* SnSi₂Ge₃ in P3m1, #156: PBEsol cell volume V (6 atoms) 141.2 Å³
* Cs2PaNpSe6 in Fm-3m: r²SCAN+rVV10 cell volume V 1333 Å³, number of formula units Z 4
* MgAl2SiO6 in C2: r²SCAN cell volume V 386.0 Å³, number of formula units Z 4
* EuCoZn₄ in Pmma, #51: PBE+U cell volume V (12 atoms) 218.8 Å³
* OCl₂ in I4₁/amd, #141: r²SCAN+D3(BJ) cell volume V (Z = 8) 518.8 Å³, volume per atom 21.62 Å³
* Ta2Zn3Al14Ge in R-3m: r²SCAN cell volume V (hexagonal axes) 1900 Å³, number of formula units Z 6, volume per atom 15.83 Å³
* SrAg₂Ge₂ in I4/mmm, #139: r²SCAN cell volume V 215.0 Å³, number of atoms in the cell 10
* SrInSiH in P3m1: r²SCANh cell volume V 85.56 Å³, number of formula units Z 1
* CuBrCl in P2/m, #10: r²SCAN+D3(BJ) (remark: doubtful) cell volume V (Z = 2) 140.4 Å³
* CaPtCu in Imma, #74: r²SCAN cell volume V (Z = 4) 209.5 Å³, volume per atom 17.46 Å³
* In₂GaTe₃ in I4/mmm, #139: r²SCAN cell volume V (12 atoms) 345.2 Å³, volume per atom 28.76 Å³
* BeZn₂S₃ in Imm2, #44: r²SCAN+D3(BJ)-ATM cell volume V (12 atoms) 210.2 Å³